Calculated properties

Calculations on V(Sc)⁰ (site 7 of 7) in Sc14HfTi in Amm2 (cell size N_atoms = 32) with r2SCAN yield an average displacement of first-nearest-neighbor atoms away from the defect site of 0.004 angstrom and a displacement d_max of the most displaced host atom of 0.206 angstrom.
Calculations on Au(Zn)⁰ (11-fold site) in Au2Zn3Sn2 in P6_3/mmc (cell size N_atoms = 42) with r2SCAN yield an average displacement of first-nearest-neighbor atoms away from the defect site of 0.012 angstrom and a displacement d_max of the most displaced host atom of 0.226 angstrom.
With PBEsol, we obtain for V(Pd)⁰ in LaIrPdGa2 in P4/nmm (cell size N_atoms = 30) an average displacement of first-nearest-neighbor atoms away from the defect site of -0.256 angstrom and a displacement d_max of the most displaced host atom of 0.294 angstrom.
Calculations on V(Se)⁰ (next to 4 Mo) in Mo6AgSe8 Chevrel phase (cell size N_atoms = 30) with r2SCAN yield an average displacement of first-nearest-neighbor atoms away from the defect site of -0.004 angstrom and a displacement d_max of the most displaced host atom of 2.725 angstrom.
Calculations on V(Ag)⁰ in CsRbAgSb in P2_1/m (cell size N_atoms = 32) with PBEsol yield an average displacement of first-nearest-neighbor atoms away from the defect site of 0.047 angstrom and a displacement d_max of the most displaced host atom of 0.204 angstrom.
With r2SCAN, we obtain for V(Cu)⁰ (next to 6 Cu and 6 Pt) in Pt2Cu3 in P4_2/m (cell size N_atoms = 40) an average displacement of first-nearest-neighbor atoms away from the defect site of -0.030 angstrom and a displacement d_max of the most displaced host atom of 0.061 angstrom.
Calculations on V(Al)⁰ in LaZnAl in Pnma (cell size N_atoms = 24) with r2SCAN yield an average displacement of first-nearest-neighbor atoms away from the defect site of 0.007 angstrom and a displacement d_max of the most displaced host atom of 0.256 angstrom.
Calculations on V(Ge)⁰ (site 4 of 7) in SnSi6Ge7 in Cm (cell size N_atoms = 42) with r2SCAN yield an average displacement of first-nearest-neighbor atoms away from the defect site of -0.483 angstrom and a displacement d_max of the most displaced host atom of 1.965 angstrom.
Calculations on v(V)⁰ in Nb7V in I4/mmm (cell size N_atoms = 32) with r2SCAN (remark: doubtful: the result may have an error that comes from the set-up or the analysis) yield an average displacement of first-nearest-neighbor atoms away from the defect site of -0.001 angstrom.
With r2SCAN, we obtain for Mn(Ta)⁰ in Ta3Mn in Pm-3n (cell size N_atoms = 32) an average displacement of first-nearest-neighbor atoms away from the defect site of -0.037 angstrom and a displacement d_max of the most displaced host atom of 0.140 angstrom.
Calculations on V(Zn)⁰ (4-fold site) in La2AgZn3Ga4 in P-4m2 (cell size N_atoms = 30) with r2SCAN yield an average displacement of first-nearest-neighbor atoms away from the defect site of -0.033 angstrom and a displacement d_max of the most displaced host atom of 0.087 angstrom.
With r2SCAN, we obtain for V(La)⁰ (next to 3 Bi and 3 Te) in La8Bi3Te4Se in R-3m (cell size N_atoms = 32) an average displacement of first-nearest-neighbor atoms away from the defect site of -0.058 angstrom and a displacement d_max of the most displaced host atom of 0.090 angstrom.
Calculations on a neutral Bi-on-Sn antisite in LaSnBi2 in P4/mmm (32-atom cell) with r2SCAN yield an average displacement of first-nearest-neighbor atoms away from the defect site of 0.029 angstrom and a displacement d_max of the most displaced host atom of 0.037 angstrom.
With r2SCAN, we obtain for a neutral Cs vacancy (4-fold site) in Cs4NiAs2 in R-3m (28-atom cell) an average displacement of first-nearest-neighbor atoms away from the defect site of 0.194 angstrom and a displacement d_max of the most displaced host atom of 0.273 angstrom.